Calculated properties

At the r²SCAN shifted to the HSE06 gap level, Pb₂VO₂(SeO₃)₂Cl (P2₁, #4) shows a refractive index in the long-wavelength limit of 2.14, an ε∞ of 4.59, an optical constant n at 589 nm of 2.23, a Δn(λ → ∞) of 0.139, a birefringence at 589 nm of 0.161 and a direct absorption edge (α = 1 μm⁻¹) of 3.06 eV.
According to r²SCAN+rVV10 shifted to the HSE06 gap, C12H6N2S3 (P-1) has a refractive index in the long-wavelength limit of 2.02, an ε∞ of 4.09, an optical constant n at 589 nm of 2.16, a Δn(λ → ∞) of 0.665, a birefringence at 589 nm of 0.871 and a direct absorption edge (α = 1 μm⁻¹) of 2.70 eV.
At the r²SCAN+rVV10 shifted to the HSE06 gap level, Rb6BaBr8 (Fm-3m) shows a refractive index in the long-wavelength limit of 1.59, an ε∞ of 2.54, an optical constant n at 589 nm of 1.62, a constringence of 37, a direct absorption edge (α = 1 μm⁻¹) of 5.67 eV and a calculated blueshift of the absorption onset from the bandgap of 0.01 eV.
According to r²SCAN+U shifted to the HSE06 gap, Li₄MnFeO₆ (C2, #5) has a refractive index in the long-wavelength limit of 2.35, an ε∞ of 5.51, an optical constant n at 589 nm of 2.05, a Δn(λ → ∞) of 0.305, a birefringence at 589 nm of 0.925 and a direct absorption edge (α = 1 μm⁻¹) of 1.91 eV.
According to r²SCAN shifted to the HSE06 gap, Na₂TmReN₄ (Pmn2₁, #31) has a refractive index in the long-wavelength limit of 2.23, an ε∞ of 4.98, an optical constant n at 589 nm of 2.35, a Δn(λ → ∞) of 0.151, a birefringence at 589 nm of 0.186 and a constringence of 14.
According to r²SCAN shifted to the HSE06 gap, CeCdAsO (P4/nmm, #129) has a refractive index in the long-wavelength limit of 2.93, an ε∞ of 8.56, an optical constant n at 589 nm of 3.39, a Δn(λ → ∞) of 0.037, a birefringence at 589 nm of 0.330 and a direct absorption edge (α = 1 μm⁻¹) of 1.93 eV.
At the r²SCAN shifted to the HSE06 gap level, NiAs-type MnSe (P63/mmc) shows a refractive index in the long-wavelength limit of 2.91, an ε∞ of 8.45, an optical constant n at 589 nm of 3.24, a Δn(λ → ∞) of 0.049, a birefringence at 589 nm of 0.039 and a direct absorption edge (α = 1 μm⁻¹) of 2.69 eV. When MnSe (Fm-3m) is measured, the refractive index is 3.12 (at 589 nm). When MnSe (α, Fm-3m) is measured, the electronic permittivity is 8 (between 0.1 and 1.0 eV, infrared reflectivity dispersion analysis).
At the r²SCAN shifted to the HSE06 gap level, Ba₂NdAlO₅ (P2₁, #4) shows a refractive index in the long-wavelength limit of 1.89, an ε∞ of 3.56, an optical constant n at 589 nm of 1.92, a Δn(λ → ∞) of 0.045, a birefringence at 589 nm of 0.048 and a constringence of 39.
At the r²SCAN shifted to the HSE06 gap level, scandium tungstate (Pbcn, #60) shows a refractive index in the long-wavelength limit of 1.78, an ε∞ of 3.17, an optical constant n at 589 nm of 1.81, a Δn(λ → ∞) of 0.009, a birefringence at 589 nm of 0.010 and a constringence of 34.
At the r²SCAN+rVV10 shifted to the HSE06 gap level, C₁₀H₂₁NO₇ (P2₁, #4) shows a refractive index in the long-wavelength limit of 1.57, an ε∞ of 2.45, an optical constant n at 589 nm of 1.58, a Δn(λ → ∞) of 0.053, a birefringence at 589 nm of 0.058 and a constringence of 69.
According to r²SCAN shifted to the HSE06 gap, IrPSe (P2₁/c, #14) has a refractive index in the long-wavelength limit of 3.62, an ε∞ of 13.1, an optical constant n at 589 nm of 4.20, a Δn(λ → ∞) of 0.090, a birefringence at 589 nm of 0.288 and a direct absorption edge (α = 1 μm⁻¹) of 2.24 eV.
According to r²SCAN shifted to the HSE06 gap, Hg₂F₅ (P1̄, #2) has a refractive index in the long-wavelength limit of 2.26, an ε∞ of 5.10, an optical constant n at 589 nm of 2.34, a Δn(λ → ∞) of 0.806, a birefringence at 589 nm of 1.812 and a direct absorption edge (α = 1 μm⁻¹) of 1.68 eV.
At the r²SCAN shifted to the HSE06 gap level, Ba5Nb4O15 (P-3m1) shows a refractive index in the long-wavelength limit of 2.13, an ε∞ of 4.54, an optical constant n at 589 nm of 2.19, a Δn(λ → ∞) of 0.098, a birefringence at 589 nm of 0.107 and a constringence of 28.
According to r²SCAN+U+rVV10 shifted to the HSE06 gap, MnGe₅Cl₁₂ (C2/m, #12) has a refractive index in the long-wavelength limit of 2.16, an ε∞ of 4.68, an optical constant n at 589 nm of 2.25, a Δn(λ → ∞) of 0.108, a birefringence at 589 nm of 0.122 and a constringence of 18.
According to r²SCAN+rVV10 shifted to the HSE06 gap, KTlHgSnTe₄ (I222, #23) has a refractive index in the long-wavelength limit of 3.27, an ε∞ of 10.7, an optical constant n at 589 nm of 3.94, a Δn(λ → ∞) of 0.380, a birefringence at 589 nm of 1.534 and a direct absorption edge (α = 1 μm⁻¹) of 1.48 eV.
At the r²SCAN shifted to the HSE06 gap level, NaLiLa₂Ti₄O₁₂ (P1, #1) shows a refractive index in the long-wavelength limit of 2.20, an ε∞ of 4.86, an optical constant n at 589 nm of 2.28, a Δn(λ → ∞) of 0.065, a birefringence at 589 nm of 0.078 and a constringence of 23.
At the r²SCAN shifted to the HSE06 gap level, LiSr₂Be(B₂O₅)(BO₃) (P2₁/c, #14) shows a refractive index in the long-wavelength limit of 1.62, an ε∞ of 2.64, an optical constant n at 589 nm of 1.64, a Δn(λ → ∞) of 0.035, a birefringence at 589 nm of 0.037 and a constringence of 72.
At the r²SCAN shifted to the HSE06 gap level, Ca₂WO₅ (P2₁/c, #14) shows a refractive index in the long-wavelength limit of 2.07, an ε∞ of 4.30, an optical constant n at 589 nm of 2.14, a Δn(λ → ∞) of 0.137, a birefringence at 589 nm of 0.154 and a constringence of 24.
At the r²SCAN+U shifted to the HSE06 gap level, SrLaVO₄ (I4mm, #107) shows a refractive index in the long-wavelength limit of 2.09, an ε∞ of 4.37, an optical constant n at 589 nm of 2.15, a Δn(λ → ∞) of 0.025, a birefringence at 589 nm of 0.036 and a direct absorption edge (α = 1 μm⁻¹) of 3.23 eV.
According to r²SCAN shifted to the HSE06 gap, BaCe₂FeS₅ (I4/mcm, #140) has a refractive index in the long-wavelength limit of 2.61, an ε∞ of 6.80, an optical constant n at 589 nm of 3.16, a Δn(λ → ∞) of 0.259, a birefringence at 589 nm of 0.840 and a direct absorption edge (α = 1 μm⁻¹) of 2.28 eV.
According to r²SCAN+rVV10 shifted to the HSE06 gap, K₃CeNp₂Te₆ (C2/m, #12) has a refractive index in the long-wavelength limit of 2.43, an ε∞ of 5.90, an optical constant n at 589 nm of 2.77, a Δn(λ → ∞) of 0.289, a birefringence at 589 nm of 0.642 and a direct absorption edge (α = 1 μm⁻¹) of 2.01 eV.
According to r²SCAN+rVV10 shifted to the HSE06 gap, Cs₆ZnS₄ (P6₃mc, #186) has a refractive index in the long-wavelength limit of 1.99, an ε∞ of 3.96, an optical constant n at 589 nm of 2.09, a Δn(λ → ∞) of 0.007, a birefringence at 589 nm of 0.010 and a direct absorption edge (α = 1 μm⁻¹) of 2.85 eV.
At the r²SCAN+rVV10 shifted to the HSE06 gap level, CaAg₂Te₂ (P3̄m1, #164) shows a refractive index in the long-wavelength limit of 2.81, an ε∞ of 7.90, an optical constant n at 589 nm of 3.24, a Δn(λ → ∞) of 0.109, a birefringence at 589 nm of 0.353 and a direct absorption edge (α = 1 μm⁻¹) of 1.95 eV.
According to r²SCAN shifted to the HSE06 gap + spin-orbit coupling, Li₃Mg₅GeBi₃ (R3m, #160) has a refractive index in the long-wavelength limit of 3.40, an ε∞ of 11.5, an optical constant n at 589 nm of 4.16, a Δn(λ → ∞) of 0.008, a birefringence at 589 nm of 0.101 and a direct absorption edge (α = 1 μm⁻¹) of 0.93 eV.